tetragonal CaGa$_2$Se$_4$ (space group I422), gallium antisite on the selenium site (GaSe) by DD-RSH-CAM (remark: further charges may be stable) => (0/−1) acceptor level above the valence band 2.13 eV, (0/−1) acceptor level below the conduction band 0.99 eV
monoclinic Ca$_2$V$_2$O$_7$ (space group C2/m), vanadium-site nickel (Ni$_\text{V}$) by r2SCAN with HSE06 band edges => (+1/0) donor level above the valence band 1.29 eV, (+1/0) donor level below the conduction band 3.49 eV, (0/−1) acceptor level above the valence band 2.07 eV, (0/−1) acceptor level below the conduction band 2.71 eV
NbS3 (space group P21/c), As on S's site, site 4e at 0.13 0.07 0.92 by HSE => (+1/0) donor level above the valence band 0.41 eV, (+1/0) donor level below the conduction band 0.69 eV, (0/−1) acceptor level above the valence band 0.93 eV, (0/−1) acceptor level below the conduction band 0.16 eV
CaAgSbTe3 (space group P21/m), Ag on Ca's site by r2SCAN+rVV10 with HSE06 band edges => (0/−1) acceptor level above the valence band 0.00 eV, (0/−1) acceptor level below the conduction band 1.21 eV
triclinic In$_3$AsSe$_6$ (space group P-1), missing arsenic atom (VAs) by HSE => (+1/−1) transition level above the valence band 0.79 eV, (+1/−1) transition level below the conduction band 0.62 eV, (−1/−3) transition level above the valence band 1.02 eV, (−1/−3) transition level below the conduction band 0.39 eV
ScInS3 (space group Cmc21), N on S's site, site 4a at 0 0.39 0.68 by HSE (remark: further charges may be stable) => (0/−1) acceptor level above the valence band 0.41 eV, (0/−1) acceptor level below the conduction band 2.26 eV
cubic CaSc$_2$O$_4$ (space group Fd-3m), missing scandium atom (VSc) by HSE => (+1/0) donor level above the valence band 1.36 eV, (+1/0) donor level below the conduction band 4.21 eV, (0/−1) acceptor level above the valence band 1.49 eV, (0/−1) acceptor level below the conduction band 4.08 eV, (−1/−2) double acceptor level above the valence band 1.50 eV, (−1/−2) double acceptor level below the conduction band 4.07 eV
MgAl2TiO6 (space group R3), O vacancy, site 9b at 0.06 0.7 0.28 by r2SCAN with HSE06 band edges (remark: further charges may be stable) => (+2/+1) double donor level above the valence band 3.43 eV, (+2/+1) double donor level below the conduction band 1.81 eV, (+1/0) donor level above the valence band 4.01 eV, (+1/0) donor level below the conduction band 1.23 eV
orthorhombic Ba$_2$Si$_5$N$_8$ (space group Pmn2$_1$), missing silicon atom (VSi), crystallographic site 2a located at 0, 0.6, 0.47 by r2SCAN with HSE06 band edges (remark: further charges may be stable) => (+2/+1) double donor level above the valence band 0.78 eV, (+2/+1) double donor level below the conduction band 3.35 eV, (+1/−1) transition level above the valence band 1.14 eV, (+1/−1) transition level below the conduction band 2.98 eV, (−1/−3) transition level above the valence band 2.04 eV, (−1/−3) transition level below the conduction band 2.09 eV
amorphous La2Si2O7, Sn on Si's site, mean over sites by HSE (remark: this method failed its lab check; a learned potential made the glass) => (0/−1) acceptor level above the valence band 3.88 eV, (0/−1) acceptor level below the conduction band 1.95 eV, (−1/−2) double acceptor level above the valence band 2.97 eV, (−1/−2) double acceptor level below the conduction band 2.87 eV, (0/−2) transition level above the valence band 3.42 eV, (0/−2) transition level below the conduction band 2.41 eV
orthorhombic La$_2$SiO$_4$Se (space group Pbcm), silicon-site phosphorus (PSi) by DD-RSH-CAM => (+1/−1) transition level above the valence band 3.16 eV, (+1/−1) transition level below the conduction band 1.25 eV
orthorhombic ordered Mg$_{0.25}$Cd$_{0.75}$O (space group Pmmm), oxygen-site chlorine (ClO), Wyckoff 2s, x = 0.5, y = 0, z = 0.22 by HSE (remark: further charges may be stable) => (+1/0) donor level above the valence band 1.29 eV, (+1/0) donor level below the conduction band 0.00 eV
Nb2O5 (space group P1), interstitial H by HSE => (+1/0) donor level above the valence band 3.04 eV, (+1/0) donor level below the conduction band 0.01 eV
orthorhombic Cs$_2$Te$_2$ (space group Pbam), tellurium-site bromine (BrTe) by HSE => (+1/0) donor level above the valence band 0.67 eV, (+1/0) donor level below the conduction band 1.16 eV, (0/−1) acceptor level above the valence band 0.81 eV, (0/−1) acceptor level below the conduction band 1.02 eV
sinnerite (Cu$_6$As$_4$S$_9$), native sulfur interstitial (S$_\text{i}$) by DD-RSH-CAM (remark: further charges may be stable) => (0/−2) transition level above the valence band 0.95 eV, (0/−2) transition level below the conduction band 0.33 eV
RbSmO2 (space group R-3m), N on O's site by r2SCAN with HSE06 band edges (remark: 4f levels left out) => (+1/0) donor level above the valence band 1.46 eV, (+1/0) donor level below the conduction band 3.47 eV